## Rh3In5AlTe (space group Fmm2), (010) surface
RPBE results
adsorption energy of atomic oxygen at the GGA-RPBE level: 0.66 eV
energy of adsorption of CO (GGA-RPBE): -1.60 eV
DFT-RPBE adsorption energy of atomic oxygen minus that of CO: 2.26 eV

## TaPt12In3 (space group P4/mmm), (114) surface
RPBE results
adsorption energy of atomic oxygen at the GGA-RPBE level: -0.43 eV
adsorption energy of atomic carbon at the GGA-RPBE level: 1.89 eV
RPBE adsorption energy difference E_ads(C) − E_ads(O): 2.322 eV